DFT results

r2SCANh gives PbGe51 (space group P1) a cell volume V (52 atoms) of 1194 Å³. PET-OMat-S (machine-learned potential) gives Ge3Sn4 (space group P-3m1) a conventional cell volume (7 atoms) of 180.5 Å³. DFT (r2SCAN) predicts that Sc3AuAl2 (space group P4/mmm) has a cell volume (Z = 1) of 116.1 Å³. HSE06+D3 predicts that ZrB12 (space group Fm-3m) has a unit cell volume (Z = 4) of 390.5 Å³. PET-OMat-S (machine-learned potential) predicts that BaLa2Fe (space group R-3m) has a cell volume (hexagonal axes) of 441.4 Å³, a number of formula units Z of 3 and a volume per atom of 36.78 Å³. PBE+D3(BJ) predicts that Sn4GeS5Se5 (space group P3m1) has a unit cell volume of 349.6 Å³, a number of atoms in the cell of 15 and a volume per atom of 23.31 Å³. r2SCAN+rVV10 predicts that PtSnS2 (space group Pc) has a volume of the conventional unit cell (24 atoms) of 507.8 Å³. hybrid DFT (HSE06) predicts that K2ZnSiTe4 (space group I-42m) has a cell volume (Z = 2) of 520.8 Å³. SevenNet-0 (machine-learned potential) predicts that BiScO3 (space group P3m1) has a unit cell volume (5 atoms) of 69.58 Å³. vdW-DF3-opt2 predicts that PdAg3 (space group Pm-3m) has a volume of the unit cell (Z = 1) of 66.20 Å³. DFT (r2SCAN) predicts that Sr2MgIn2N4 (space group P4/mmm) has a unit-cell volume of 193.9 Å³ and a number of atoms in the cell of 9. r2SCAN+U predicts that KFe2(HSeO3)(SeO3)3 (space group P2) has a volume of the conventional unit cell of 561.6 Å³ and a number of formula units Z of 2.